Computed values

r2SCAN+rVV10 predicts that a hexagonal YB$_2$(10$\bar{1}$1)/orthorhombic LaYO$_3$(100) junction has a minimum atom–atom distance between film and substrate of 1.46 Å and an interface dipole potential of 1.38 eV. r2SCAN+rVV10 gives a cubic LaS(100)/cubic ScN(100) junction a minimum atom–atom distance between film and substrate of 2.77 Å and an interface dipole potential of -1.13 eV. r2SCAN+rVV10 gives a trigonal SiO$_2$(10$\bar{1}$0)/orthorhombic Si$_2$N$_2$O(110) junction a minimum atom–atom distance between film and substrate of 1.62 Å. r2SCAN+rVV10 gives a cubic FeCo(110)/orthorhombic SrH$_2$(100) junction a minimum atom–atom distance between film and substrate of 1.69 Å and an interface dipole potential of 2.20 eV. r2SCAN+rVV10 predicts that a monoclinic BiSe$_2$(100)/cubic GaAs(100) junction has a minimum atom–atom distance between film and substrate of 2.42 Å and an interface dipole potential of -0.592 eV. r2SCAN+rVV10 gives P63/mmc Ti3AlC2(0001) on Fm-3m CdF2(110) a minimum atom–atom distance between film and substrate of 1.98 Å and an interface dipole potential of 1.03 eV. r2SCAN+rVV10 gives a cubic CoSi$_2$(110)/cubic SrTiO$_3$(110) junction a minimum atom–atom distance between film and substrate of 1.66 Å and an interface dipole potential of 0.940 eV. r2SCAN+rVV10 gives a fcc Pt(110)/cubic SrN$_2$O$_6$(110) junction, lattice match 2 a minimum atom–atom distance between film and substrate of 2.11 Å and an interface dipole potential of 0.468 eV. r2SCAN+rVV10 gives C2/m TaAs2(20-1) on P-4m2 Ga2AsP(100) [zincblende (110)] a minimum atom–atom distance between film and substrate of 2.33 Å and an interface dipole potential of 0.966 eV. r2SCAN+rVV10 gives a trigonal SiO$_2$(10$\bar{1}$0)/monoclinic HfSe$_3$(001) junction a minimum atom–atom distance between film and substrate of 1.95 Å. r2SCAN+rVV10 gives P-6m2 NbN(10-11) on R-3m Bi2Te3(0001) a minimum atom–atom distance between film and substrate of 2.78 Å. r2SCAN+rVV10 gives a tetragonal BaHfN$_2$(001)/cubic Si(100) junction a minimum atom–atom distance between film and substrate of 1.71 Å and an interface dipole potential of -2.74 eV. r2SCAN+rVV10 predicts that a monoclinic CuAl(11$\bar{2}$)/monoclinic Ba$_3$P$_{14}$(011) junction has a minimum atom–atom distance between film and substrate of 2.22 Å. r2SCAN+rVV10 gives Pnma MoO3(100) on Cmc21 Bi2SiO5(100) a minimum atom–atom distance between film and substrate of 2.73 Å. r2SCAN+rVV10 predicts that a bcc Mo(110)/chalcopyrite CuInTe$_2$(110) junction has a minimum atom–atom distance between film and substrate of 2.62 Å and an interface dipole potential of 0.58 eV. r2SCAN+rVV10 predicts that a fcc Al(110)/orthorhombic NdRhO$_3$(001) junction has a minimum atom–atom distance between film and substrate of 1.74 Å and an interface dipole potential of -0.169 eV.